Calculated properties

## Al2CdSe3Te in P1
GGA-PBEsol results
elastic Debye temperature: 222.6 K

## Pb2Sr2NaB3N6 in Fmmm
PET-OMAD-S (machine-learned potential) results
elastic Debye temperature: 400.8 K

## MnCaS2O8 in C2/m
B3LYP results
elastic Debye temperature: 455.4 K

## GaRu2La2 in C2/c
r²SCAN results
elastic Debye temperature: 213.5 K

## LuGeBi in Cmcm
GGA-PBEsol results
elastic Debye temperature: 212.4 K

## ZnCd2MgS4 in R3m
GGA-PBEsol results
elastic Debye temperature: 262.1 K

## Mo4TiNb in Cmm2
GGA-PBEsol results
elastic Debye temperature: 407.2 K